{"formula": "Li3SbS4", "sg": "No. 121", "case": "temperature: 300, doping: 19", "xc": "r2SCAN", "transport effective mass at an electron density of 10¹⁹ cm⁻³ and 300 K [mₑ]": 1.15, "Fermi surface complexity factor at an electron concentration of 10¹⁹ cm⁻³ and 300 K": 2.2, "power factor S²σ at optimal electron doping at room temperature for a relaxation time of 10 fs [μW/(cm K²)]": 10.4, "maximum n-type power factor along the best axis at room temperature (τ = 10 fs) [μW/(cm K²)]": 15.3, "best-to-worst-axis S²σ ratio at room temperature, at the electron concentration that maximises the best-axis S²σ": 19.8, "hole inertial (conductivity) effective mass at room temperature for p = 10¹⁹ cm⁻³ [mₑ]": 1.90}